DFT results

formula  symmetry  theory  field gradient Vzz (Tl) [×10²¹ V/m²]  field gradient's asymmetry (Tl)  field gradient Vzz (Lu) [×10²¹ V/m²]  field gradient's asymmetry (Lu)  quadrupole coupling size (Lu) [MHz]  highest NQR line (Lu) [MHz]
TlLuTe2  R-3m  r2SCAN+rVV10  -3.83  0.00  -1.23  0.00  103  22.2